Calculated properties

RbNaPtH$_{6}$ in P312, #149 / r2SCAN / formation energy relative to the convex hull: 69 meV atom⁻¹ / cohesive energy E$_{c}$: 2.78 eV atom⁻¹ / volumetric mass density: 3.67 g/cm3 / spin-orbit-corrected formation energy per atom: -0.389 eV atom⁻¹
Ta$_{7}$In in Cmmm, #65 / r2SCAN / single-crystal elastic constant C44: 86.2 GPa / single-crystal elastic constant C55: 87.4 GPa / single-crystal elastic constant C66: 67.5 GPa
Cs$_{2}$RbAl$_{3}$F$_{12}$ in R$\bar{3}$m, #166 / r2SCAN / average partial charge on cesium by Bader partitioning: 0.95 e / average partial charge on rubidium by Bader partitioning: 0.91 e / average partial charge on aluminum by Bader partitioning: 2.64 e / average partial charge on fluorine by Bader partitioning: -0.89 e
Ra$_{4}$CaS$_{5}$ in R$\bar{3}$m, #166 / r2SCAN with spin–orbit coupling / energy separation between the VBM and the split-off band: 0.21 eV / valence-band spin splitting Δ$_{v}$: 0.00 meV / VB spin-splitting coefficient α: 0.00 eV Å / spin splitting of the conduction band: 0.00 meV / conduction band spin splitting parameter α$_{c}$: 0.00 eV Å